Calculated properties

- ZnCdAt4 (space group P2221): r²SCAN lowest zone-center optical phonon frequency (negative if imaginary) 19.19 cm-1
- Rb3Sm3ZrSe8 (space group R-3m, #166): r²SCAN+rVV10 shifted to the HSE06 gap n_∞ 2.35, high-frequency dielectric constant ε_∞ 5.53, n(589 nm) 2.59, long-wavelength refractive-index anisotropy 0.192, birefringence value (Δn) at λ = 589 nm 0.316, direct absorption edge (α = 1 μm⁻¹) 2.46 eV
- C16H12CoN2O4 (space group Cc, #9): r²SCAN+rVV10 Bader volume averaged over N sites 12.8 Å3, Bader volume averaged over H sites 6.2 Å3, Bader volume averaged over Co sites 10.7 Å3, Bader volume averaged over C sites 10.3 Å3, Bader volume averaged over O sites 16.8 Å3
- (111) strontium bismuth niobium oxide surface (space group Cmc21, #36): r²SCAN surface energy 0.88 J m-2
- LiAg2PS4 (space group I-42m, #121), F replacing S: HSE06 (1+/1−) CTL above the VBM 1.35 eV, (1+/1−) CTL below the CBM 1.41 eV
- K2U2ZrS6 (space group C2/m, #12): HSE06 theoretical band-gap energy 0.24 eV
- AgHg2BS4 (space group Pmn21, #31): HSE06 theoretical band-gap energy 1.66 eV
- yttrium orthoniobate (space group P2/c, #13), hole-type charge carriers: HSE06+SOC Seebeck coefficient α for a doping density of 1e+18/cm³ at room temperature 587 μV/K, Seebeck coefficient α for a doping density of 1e+19/cm³ at room temperature 390 μV/K, Seebeck coefficient α for a doping density of 1e+20/cm³ at room temperature 202 μV/K, Seebeck coefficient α for a doping density of 1e+21/cm³ at room temperature 74 μV/K